Q: What does r2SCAN + spin-orbit coupling give for conduction electrons in Ba2Mg2P3 in C2/m (remark: The undoped crystal's own electrons and holes change the coefficient by 10 μV/K or more up to 10¹⁸ per cm³ at 600 K and up to 10¹⁹ at 900 K, and the second set's often at heavier doping and lower temperature too. Those values hang on the gap, and on giving electrons and holes the same relaxation time. r2SCAN usually makes a gap too narrow. HSE06 gives these bands a gap of 0.94 eV)?
A: The thermoelectric power at 300 K and a carrier density of 1e+18 cm⁻³ is -526 μV/K, the thermoelectric power at 300 K and a carrier density of 1e+19 cm⁻³ is -329 μV/K, the thermoelectric power at 300 K and a carrier density of 1e+20 cm⁻³ is -142 μV/K and the thermoelectric power at 300 K and a carrier density of 1e+21 cm⁻³ is -12 μV/K.

Q: What does r2SCAN give for Ge2InRh5Sc2 in P4/mbm?
A: The scandium 3d density of states at the Fermi energy per eV per scandium atom is 0.36, the rhodium 4d density of states at the Fermi energy per eV per rhodium atom is 0.24, the indium 5s density of states at the Fermi energy per eV per indium atom is 0.035, the indium 5p density of states at the Fermi energy per eV per indium atom is 0.12, the germanium 4s density of states at the Fermi energy per eV per germanium atom is 0.065 and the germanium 4p density of states at the Fermi energy per eV per germanium atom is 0.14.

Q: What does r2SCAN give for Ca6Cu2Sn7 in C2/m?
A: The copper electric field gradient (Vzz) is -2.93 ×10²¹ V/m², the Cu quadrupolar asymmetry parameter ηQ is 0.27, the magnitude of the Cu quadrupole coupling constant is 15.6 MHz and the maximum copper nuclear quadrupole resonance (NQR) frequency is 7.87 MHz.

Task: estimate the r2SCAN result for Ag2Al2Sr in I4/mmm.
Answer: real part of the dielectric function at 633 nm -15 and imaginary part of the dielectric function at 633 nm 15

Q: What does r2SCAN give for Ca3Na2O10Si3 in C2/c?
A: The bulk modulus B0 is 81 GPa.

Task: estimate the HSE06 result for LaMg2Sn2Zn2 in R-3m.
Answer: calculated Eg 0.0 eV

Q: What does r2SCAN give for CNiPtY2 in P4/mmm?
A: The Fermi-level density of states g(EF) in the presence of SOC is 0.48 per eV per atom and the atomisation energy per atom including spin-orbit effects is 5.82 eV atom⁻¹.

Q: What does r2SCAN give for the (001) surface of Zn2SnSiAs4 in I-4 (ending in half a plane of ZnSn over 2 As)?
A: The averaged surface energy E_surf is 0.87 J m-2, the energy separation of unfilled surface states below the conduction-band bottom is 0.20 eV and the half the trace of the mean surface stress tensor (tensile positive) is 1.5 N/m.

Task: estimate the r2SCAN+U result for MnO9Sr3Ta2 in P-3m1.
Answer: distance between the nearest tantalum and oxygen atoms 1.91 Å, distance between the nearest manganese and oxygen atoms 2.11 Å and distance between the nearest strontium and oxygen atoms 2.84 Å

Task: estimate the r2SCAN+U result for Cl6NaVZn in P-31c.
Answer: heat of formation -1.6 eV atom⁻¹

Q: What does r2SCAN give for BaO8Ru2 in Fddd?
A: The volume is 16 Å^3/atom.

Q: What does HSE06 give for Tl2HfBr2I4 in C2/m?
A: The calculated Eg is 3.0 eV.

Q: What does r2SCAN give for Si2Ta2Y in I4/mmm?
A: The per-atom electron population of the occupied Y(4d) states is 2.1, the occupied Y 4d band centre relative to EF is -2.71 eV, the per-atom electron population of the occupied Ta(5d) states is 4.1, the occupied Ta 5d band centre relative to EF is -2.25 eV, the per-atom electron population of the occupied Si(3p) states is 3.0 and the occupied Si 3p band centre relative to EF is -3.40 eV.

Task: estimate the r2SCAN result for La2InGaO6 in P21/c.
Answer: energy spacing of the two uppermost valence bands 0.00 eV

Task: estimate the r2SCAN result for WRhPd6 in P4/mmm.
Answer: density of states within about 0.4 eV of the Fermi energy 1.011 states/eV per atom, isotropic shear modulus μ (Hill approximation) 90.35 GPa, Young's modulus E in the Hill approximation 238.7 GPa, elastic stiffness c11 352.0 GPa, elastic stiffness c12 121.0 GPa and elastic stiffness c13 185.7 GPa

Task: estimate the r2SCAN result for Bi2O2Te in I4/mmm (-0.8% biaxial strain in the (110) plane).
Answer: lowest optical-branch frequency at the BZ center (negative for an imaginary mode) 23.78 cm-1

Task: estimate the r2SCAN+U result for F6MoNaZn in P-31c.
Answer: E above hull 15 meV per atom and mass density 4.12 g/cc

Q: What does r2SCAN give for FeNiB in Pnma?
A: The volume is 9 Å^3/atom.

Task: estimate the PBEsol result for InAu2AsS4 in P1 (at 6 GPa) (remark: doubtful).
Answer: orientationally averaged electronic relative permittivity εr,∞ 16.23 and directionally averaged long-wavelength refractive index 4.028

Q: What does r2SCAN+rVV10 give for the (110) surface plane of AlLa3O in Pm-3m (terminated by a half layer of La, with LaAlO beneath)?
A: The outward relaxation of surface La atoms relative to the slab center is -0.17 Å.

Task: estimate the PBEsol result for IrPdSi2 in Pmc21.
Answer: heat of formation -0.7 eV atom⁻¹

Task: estimate the r2SCAN+U result for angelellite (As2Fe4O11) in P-1.
Answer: electron density-of-states effective mass 12 mₑ, effective density of states at the conduction band edge at 300 K 1.1e+21 cm⁻³, E(next same-spin CB) − E(lowest CB) 0.03 eV, hole effective mass mp* 5.6 mₑ, hole DOS effective mass 8.6 mₑ and 300 K effective density of valence-band states NV 6.3e+20 cm⁻³

Q: What does HSE06 give for AlV3 in Pm-3n?
A: The density of states within about 0.2 eV of the Fermi energy is 0.638 states/eV per atom, the spin polarization near the Fermi level is -63.48 % and the largest on-site spin moment is 0.534 μ_B.

Q: What does r2SCAN give for Al3CuRh2 in Cmmm?
A: The mean Bader atomic volume of rhodium is 22.8 Å3, the mean Bader atomic volume of copper is 16.2 Å3 and the mean Bader atomic volume of aluminum is 5.7 Å3.

Task: estimate the r2SCAN result for Sc3MgFe8 in R3m.
Answer: magnetization M 1.3 μB per atom

Q: What does r2SCAN give for Cu2HfSi4Ta in P4mm?
A: The hafnium 5d density of states at the Fermi energy per eV per hafnium atom is 0.31, the tantalum 5d density of states at the Fermi energy per eV per tantalum atom is 0.31, the copper 3d density of states at the Fermi energy per eV per copper atom is 0.041 and the silicon 3p density of states at the Fermi energy per eV per silicon atom is 0.10.

Task: estimate the r2SCAN+rVV10 with HSE06 band edges result for Si on B's site in h-BN in P63/mmc (in the growth that favours it most) (remark: The perfect crystal gains by a distortion that a defect or a carrier set off in another calculation, so it is probably unstable at 0 K, and these numbers are for the undistorted form).
Answer: midgap formation energy 2.79 eV

Task: estimate the MACE-MPA-0 (machine-learned potential) result for Sr2AgZn in Fm-3m.
Answer: isotropic shear modulus μ (Hill approximation) 14.80 GPa, Young's modulus E in the Hill approximation 36.57 GPa, elastic stiffness c11 40.67 GPa, elastic stiffness c12 14.17 GPa, elastic stiffness c44 15.94 GPa and Poisson's ratio (Hill) 0.235

Task: estimate the r2SCAN+rVV10 result for Bi4CaMg5 in P-3m1.
Answer: frequency of the highest phonon mode 280 cm-1, frequency of the uppermost LO branch as q → 0 245 cm-1, ⟨ωph⟩ 138 cm-1, Debye temperature from the mean lattice vibrational frequency 266 K, maximum phonon gap width Δω_max 0 cm-1 and zero-point energy (ZPE) 25.7 meV per atom

Task: estimate the r2SCAN result for AlBaGaO4 in C2.
Answer: E above hull 14 meV per atom, cohesive energy Ec 5.71 eV atom⁻¹ and mass density 4.60 g/cc

Q: What does r2SCAN give for CaP2Pt2Y in P-3m1?
A: The bare Drude plasma energy is 4.20 eV, the minimum principal-axis bare plasma energy ħω_p,min is 0.71 eV, the energy of the lowest-lying plasmon is 16.73 eV, the Q_LSP (−ε′/ε″) at 633 nm is 0.41, the solar absorptance αs (opaque) is 48 % and the luminous transmittance of a 10 nm thick film is 53 %.

Task: estimate the HSE06, on the structure from r2SCAN+U, of the electrons alone, at long wavelengths result for Ag4Mn3O8 in R32.
Answer: optical birefringence 0.000 and refr. index 2.606